First-principles data

cubic titanium trialuminide, dilute solid solution of arsenic / r²SCAN (remark: it replaces Ti; with a chemical potential of -1.63 eV for the replaced atom) / heat of solution from its element: 0.82 eV
Ni3Sn-type Mn3Sn, dilute solid solution of silicon / r²SCAN (remark: it replaces Sn; with a chemical potential of -0.16 eV for the replaced atom) / heat of solution from its element: -0.25 eV
ordered TiGe0.5Si1.5 (C222_1), dilute solid solution of phosphorus / r²SCAN (remark: it replaces Ge; with a chemical potential of 0.0 eV for the replaced atom) / heat of solution from its element: -0.73 eV
Sc2Rh5ZnB2 (P4/mbm), dilute O(B) defect / r²SCAN (remark: with a chemical potential of -1.27 eV for the replaced atom) / heat of solution from its element: -0.39 eV
Fe3Ge (Pm-3m), dilute Te solute / r²SCAN (remark: it replaces Ge; with a chemical potential of -0.2 eV for the replaced atom) / heat of solution from its element: 1.32 eV